Calculated properties

r²SCAN gives O6 Te1 W1 [R-3] a field gradient Vzz (W) of -3.19 ×10²¹ V/m², a field gradient's asymmetry (W) of 0.00, a field gradient Vzz (Te) of -1.38 ×10²¹ V/m², a field gradient's asymmetry (Te) of 0.00, a field gradient Vzz (O) of 11.8 ×10²¹ V/m² and a field gradient's asymmetry (O) of 0.04.
PBEsol predicts that YCu2GeSi [I4mm] has a formation energy of -0.61 eV per atom.
r2SCAN+rVV10 gives C20H18Br4Cl2I2N2O2 [P-1] a hole mass (at 9° from [110]) of 7.9 m_e, a hole mass (at 14° from [101]) of 10 m_e and a hole mass (at 19° from [1−1−1]) of 30 m_e.
r2SCAN+rVV10 gives Ge1 O8 S2 [C2/m] a bulk over shear modulus of 1.82, a longitudinal sound speed of 3.71 km/s, a transverse sound speed of 2.09 km/s, a mean sound speed of 2.32 km/s, a Debye temperature of 300 K and a minimum lattice thermal conductivity of 0.82 W/(m K).
v2-sregTM predicts that a neutral missing B atom (v_B) (site 2 of 6) in Na3B20 (sodium boride) [Cmmm] (46-atom simulation cell) has a density of states within about 0.4 eV of the Fermi level of 0.069 states/eV per atom.
r2SCAN+rVV10 predicts that As4 Ga2 In3 P1 (010) [Cm] (8.3 Å thick film) has a surface ionization energy of 5.26 eV.
r²SCAN predicts that intermetallic HfTi4Zn [P4/mmm] has a shear modulus of 46.7 GPa, a Young's modulus of 123 GPa, a Poisson ratio of 0.32, a density of 6.86 g/cm³, a hydrostatic bulk modulus of 114 GPa and a universal anisotropy index of 2.3.
r2SCAN+rVV10 predicts that a neutral missing Te atom (v_Te) in NbTe4 (niobium telluride) [P4/ncc] (16g (0.03, 0.15, 0.67), tellurium-rich growth) has a formation energy of 0.68 eV.
r²SCAN gives intermetallic SrMgRuGa2 [P4/mmm] a permittivity at 633 nm (ε1) of 12 and a permittivity at 633 nm (ε2) of 11.
r²SCAN predicts that NiPd3Sb2 (nickel palladium antimonide) [Ibam] has a unscreened plasma energy of free electrons of 5.09 eV, a least unscreened plasma energy over polarisations of 4.07 eV, a lowest plasmon of 14.71 eV, a plasmonic quality −ε1/ε2 at 633 nm of 0.53, a sunlight absorbed by an opaque piece of 36 % and a daylight through a 10 nm film of 37 %.
r²SCAN gives La2Pd3AlSi4 (lanthanum palladium aluminum silicide) [P-4m2] a plasma frequency of 4.40 eV, a rms Fermi velocity of 6.01 ×10⁵ m/s, a resistivity times mean free path of 16.7 ×10⁻¹⁶ Ω m², a lowest plasma frequency of 2.42 eV, a highest plasma frequency of 5.12 eV and a resistivity times mean free path along best axis of 12.8 ×10⁻¹⁶ Ω m².
rVV10 gives zincblende ZnS [F-43m] an elastic constant C33 of 96.3 GPa, an elastic constant C44 of 44.9 GPa and an elastic constant C66 of 44.9 GPa. In experiments on ZnS (F-43m), the C44 is 44.6 GPa (sphalerite, single crystal, 298 K).